Computed values

formula & functional & valence band discontinuity ΔE$_{v}$ (positive if higher in ZnS) [eV] & conduction band discontinuity ΔE$_{c}$ (positive if higher in ZnS) [eV] \\
\hline
ZnS(111)A [F-43m] on a La$_{2}$O$_{3}$(0001) [P-3m1] substrate & r²SCAN+rVV10 with HSE06 band edges & 1.41 & -0.46 \\